DFT results

We ran r²SCAN+U on ZnAlCrO4 (space group Imma, No. 74) (300 K) and found that its frequency below which heat is carried (50%) is 87 cm-1 and its frequency below which heat is carried (90%) is 256 cm-1.